Cu3S3Sr in R-3 was studied in r2SCAN, where its B_0 equals 68 GPa.

Within r2SCAN, AgCaGa2Zn2 in P-3m1 is found to have an imaginary part of the interband dielectric function at 0.5 eV of 34, an imaginary part of the interband dielectric function at 0.75 eV of 41, an imaginary part of the interband dielectric function at 1 eV of 28, an imaginary part of the interband dielectric function at 1.25 eV of 22, an imaginary part of the interband dielectric function at 1.5 eV of 20 and an imaginary part of the interband dielectric function at 2 eV of 20.

AlPd5Sb in P4/mmm was studied in r2SCAN, where its average QTAIM atomic volume of Pd equals 17.7 Å³, its average QTAIM atomic volume of Al equals 7.4 Å³ and its average QTAIM atomic volume of Sb equals 18.9 Å³.

Within r2SCAN+rVV10 with HSE06 band edges, the point defect Vac_P in As3Mg2PSn2 in C2 (in the growth regime where the defect forms most readily) is found to have an E_form (E_F at midgap) of 1.86 eV.

Within r2SCAN, BCaSi in P-6m2 is found to have a DOS(E_F) of 0.31 per eV per atom.

Cl3F3N3P3 in Cmc21 was studied in r2SCAN+rVV10 shifted to the HSE06 gap, where its refractive index at 589 nm for light polarized along a equals 1.68, its b-axis refractive index at 589 nm equals 1.64 and its real part of the refractive index for E ∥ c at 589 nm equals 1.65.

Within r2SCAN+rVV10, AlFN2O6 in Pmn21 is found to have a total magnetic moment per atom of 0.00 μB/atom.

BiGaO3 in Pcca was studied in r2SCAN, where its isotropic average of the static dielectric tensor equals 30.2, its average polar phonon energy equals 41 meV and its average phonon energy ⟨ħω⟩ equals 39 meV.

Within PBEsol, CsP3Zn4 in P4/mmm (under uniaxial strain of +1.2% in the [001] direction) is found to have a minimum optical phonon frequency ω_min at the Γ point (imaginary modes negative) of 48.04 cm^-1.

Within PET-OMat-S (machine-learned potential), Al4GaPt in P4/mmm is found to have a B_0 of 88 GPa.

Pt5TeZn in P4/mmm was studied in r2SCAN, where its reflectivity for light of wavelength 450 nm equals 61 %, its reflectivity for light of wavelength 550 nm equals 72 %, its reflectivity for light of wavelength 633 nm equals 71 % and its reflectivity for light of wavelength 650 nm equals 71 %.

Within r2SCAN, HfFePdAl in F-43m is found to have a Fe–Al nearest-neighbor distance of 2.70 Å, a Hf–Fe nearest-neighbor distance of 2.70 Å and a Pd–Al nearest-neighbor distance of 2.70 Å.

Within r2SCAN+U, CoO4V in C2/m is found to have a stiffness matrix element C46 of -4.4 GPa.

Ca2FeO6Pt in P21/c was studied in r2SCAN+U, where its K/G equals 2.31, its longitudinal elastic wave velocity (v_l) equals 6.61 km/s, its S-wave velocity V_S equals 3.46 km/s, its average sound velocity equals 3.87 km/s, its Debye temperature T_D equals 512 K and its theoretical minimum κ_L equals 1.5 W m-1 K-1.

Within r2SCAN, Ba2Pd4Sb3Sc in P-4m2 is found to have an orbital-resolved DOS at E_F for Ba 5d (eV⁻¹ per Ba atom) of 0.46, an orbital-resolved DOS at E_F for Sc 3d (eV⁻¹ per Sc atom) of 0.85, an orbital-resolved DOS at E_F for Pd 4d (eV⁻¹ per Pd atom) of 0.25, an orbital-resolved DOS at E_F for Sb 5s (eV⁻¹ per Sb atom) of 0.033 and an orbital-resolved DOS at E_F for Sb 5p (eV⁻¹ per Sb atom) of 0.46.

Within G0W0 from r2SCAN, AuPtSr2 in Fm-3m is found to have a G0W0 electron lifetime at 2 eV of 4.6 fs, an inelastic mean free path of electrons at 2 eV from one-shot GW of 2.9 nm, an inelastic mean free path of electrons at 5 eV from one-shot GW of 1.1 nm, a hot-hole lifetime at 2 eV (G0W0) of 11.7 fs and a hole λ_inel (2 eV, G₀W₀) of 3.2 nm.

Ag in Al at 600 K was studied in r2SCAN, where its ΔG_seg at grain boundaries equals -0.218 eV, its ΔE_seg (deepest site) equals -0.273 eV and its ΔV per solute atom equals 1.89 Å³.

C28H26N4O4 in P-1 was studied in r2SCAN+rVV10, where its heat of formation equals -0.13 eV atom⁻¹.

The point defect Va_Ga^0 in Heusler Fe2GaV (Ga-rich limit) was studied in r2SCAN (remark: ends as Fe on Ga's site beside a vacancy of Fe), where its unrelaxed defect formation energy equals 4.06 eV and its net magnetic moment change Δμ equals 1.8 μ_B.

Within r2SCAN+rVV10, 151Eu Mössbauer spectroscopy of C6H14ClEuN10O7 in P-1 is found to have a Eu isomer shift relative to EuF3 of 0.6 mm/s.

Within r2SCAN with HSE06 band edges, the point defect N_C in B24CMg2 in P-4n2 (in the growth regime where the defect forms most readily) is found to have a formation energy at the VBM for charge state +1 of -0.41 eV, a formation energy at the VBM for charge state 0 of 2.92 eV and a formation energy at the VBM for charge state -1 of 6.60 eV.

Within r2SCAN, H6Rb2Zr in Ama2 is found to have a m_h* along a of 1.1 mₑ, a m*_h,b of 1.5 mₑ and a m_h* along c of 4.7 mₑ.

Within PET-OMat-S (machine-learned potential), Ni2ReRh5 in I4/mmm is found to have a minimum optical phonon frequency ω_min at the Γ point (imaginary modes negative) of 109.0 cm^-1.

Within r2SCAN, Al3Ga4Zn2 in P3m1 is found to have a calculated bandgap energy of 0.00 eV.